Simulation summary

Cs₂LiAmI₆ (space group Fm3̄m, no. 225)
functional: r2SCAN+rVV10
cell volume V (Z = 4): 1711 Å³

Zn2Cd2Se3Te (space group Pm)
functional: DFT (r2SCAN)
cell volume: 217.4 Å³
number of atoms in the cell: 8

C₁₄H₆N₆Se (space group P1̄, no. 2)
functional: r2SCAN+D4
unit cell volume (54 atoms): 580.0 Å³
volume per atom: 10.74 Å³

LiGeBiTe3 (space group P3m1)
functional: hybrid DFT (HSE06)
conventional cell volume: 172.2 Å³
number of atoms in the cell: 6

YCd(CO₃)₂ (space group R3̄, no. 148)
functional: DFT (r2SCAN)
cell volume V (hexagonal axes): 407.1 Å³
number of formula units Z: 3
volume per atom: 13.57 Å³

V₁₀Si₆C (space group P3̄1m, no. 162)
functional: DFT (r2SCAN)
unit cell volume (Z = 1): 209.1 Å³

In₆O (space group R3̄m, no. 166)
functional: DFT (r2SCAN)
unit-cell volume (hexagonal axes, 42 atoms): 1286 Å³

Yb2CuGe4O12 (space group P-1)
functional: DFT (r2SCAN)
cell volume V (Z = 1): 245.3 Å³

ScAlO3 (space group R3c)
functional: rigid-ion Morse (force field)
unit cell volume (hexagonal axes): 301.2 Å³
number of atoms in the cell: 30

SnSi₅N₈ (space group Pm, no. 6)
functional: DFT (PBEsol)
volume of the unit cell: 158.6 Å³
number of formula units Z: 1

Co3Ru3Ge2Si (space group P-62m)
functional: DFT (r2SCAN)
unit-cell volume (Z = 1): 116.1 Å³

Sc₅Al₃ (space group P4/mmm, no. 123)
functional: DFT (r2SCAN)
unit cell volume (Z = 1): 165.9 Å³
volume per atom: 20.74 Å³

HfTaCu (space group P4/mmm)
functional: PET-OMat-S (machine-learned potential)
unit-cell volume: 105.1 Å³
number of formula units Z: 2

Mg₂Ni₂Sn (space group C2/c, no. 15)
functional: DFT (r2SCAN)
volume of the unit cell: 332.2 Å³
number of formula units Z: 4
volume per atom: 16.61 Å³

ThNpO₂Se₂ (space group Imma, no. 74)
functional: DFT (PBEsol)
cell volume (24 atoms): 427.1 Å³

NiRu₃ (space group P6₃/mmc, no. 194)
functional: DFT (r2SCAN)
unit-cell volume (Z = 2): 102.3 Å³
volume per atom: 12.79 Å³